Computed values

Compound; Space group; Theory; Remark; Result
PuSi2; I41/amd; r²SCAN; "not the ground state; doubtful: the cell isn't fully relaxed"; cell volume (12 atoms) 225.4 Å³
In₃B₂P₅; P4/mmm; PBEsol; -; "cell volume V 166.3 Å³; number of atoms in the cell 10"
InGaP₂; P3m1; LDA; -; "conventional cell volume 89.13 Å³; number of formula units Z 1"
Be₅Se₂Te₃; I4̄m2; LDA; -; "volume of the conventional unit cell 387.4 Å³; number of formula units Z 2; volume per atom 19.37 Å³"
TiAuF₆; Fm3̄m; SOGGA; -; "cell volume V 546.1 Å³; number of atoms in the cell 32"
Rb₂USe₂S₂; Immm; r²SCAN+rVV10; -; "unit-cell volume (Z = 2) 438.5 Å³; volume per atom 31.32 Å³"
TiAu₂; I4/mmm; r²SCAN; -; "unit cell volume 101.2 Å³; number of atoms in the cell 6; volume per atom 16.87 Å³"
VSe; P63/mmc; PET-OMat-S (machine-learned potential); not the ground state; cell volume V (Z = 2) 71.74 Å³
B33 TiNi; Cmcm; EAM (force field); doubtful: it relaxed to a cell whose proportions differ from the given one's by over 8%; "unit cell volume 113.9 Å³; number of atoms in the cell 8"
BaMgAg; P4/nmm; PBEsol; -; "cell volume V (Z = 2) 180.8 Å³; volume per atom 30.13 Å³"
FeCoIn; I4mm; r²SCAN; -; cell volume V (Z = 2) 87.18 Å³
HfVSSe₃; P3m1; PBE+D3(BJ); -; conventional cell volume (Z = 2) 251.8 Å³
KAlO₂; Pna2₁; TM; -; "cell volume 231.2 Å³; number of formula units Z 4"
YOs₂B₂; Fddd; PBE; -; conventional cell volume (40 atoms) 588.0 Å³
TaNbW₆; P4/mmm; PBEsol; -; "volume of the unit cell 128.2 Å³; number of formula units Z 1"
SrLaB12; P4/mmm; r²SCAN; -; "conventional cell volume 144.8 Å³; number of formula units Z 1"
Y₄SnSiS₂; I4̄m2; vdW-DF; -; "unit-cell volume 408.8 Å³; number of atoms in the cell 16"
NaMn₂Si₂; I4/mmm; r²SCAN; -; "unit-cell volume 173.9 Å³; number of atoms in the cell 10"
Mn₂FeN₂; I4/mmm; r²SCAN; -; cell volume (10 atoms) 102.7 Å³
MoRuRhSi; I4/mmm; r²SCAN+SOC; -; unit cell volume (Z = 4) 215.0 Å³
Ba3P; R-3m; r²SCAN+rVV10; -; volume of the unit cell (hexagonal axes, 12 atoms) 646.7 Å³
Sc3FeGa3Ge2; P-62m; SevenNet-l3i5 (machine-learned potential); -; "cell volume (Z = 1) 154.0 Å³; volume per atom 17.11 Å³"
Hf2SnC MAX phase; P63/mmc; r²SCAN; -; cell volume V (8 atoms) 138.6 Å³
TiCo₆Ge₆; P6/mmm; PET-OMat-S (machine-learned potential); -; cell volume V (Z = 1) 168.7 Å³
Ba₃YSb₂O₉; P3̄m1; r²SCAN; -; cell volume V (15 atoms) 226.6 Å³
Fe₆Sn₃Si₂Ge; Immm; HSE06; -; "conventional cell volume 302.6 Å³; number of formula units Z 2"
Sm₂OSe₂; P2₁/c; r²SCAN+rVV10; -; "unit cell volume 443.4 Å³; number of formula units Z 4"
Sr₃Ca₅Mn₈O₂₄; Pmc2₁; r²SCAN+U; -; "cell volume 844.8 Å³; number of atoms in the cell 80; volume per atom 10.56 Å³"
Fe₂Ni₅Ga; P4/mmm; r²SCAN; -; unit cell volume (8 atoms) 89.36 Å³
NaCdP; P4/nmm; PET-OMAD-S (machine-learned potential); -; unit cell volume (Z = 2) 130.3 Å³
NaOH·H₂O; P2₁/c; r²SCAN+rVV10; -; volume of the unit cell (24 atoms) 215.3 Å³
Sc2ZrAl5; I4/mmm; r²SCAN; -; "cell volume V 289.8 Å³; number of formula units Z 2; volume per atom 18.11 Å³"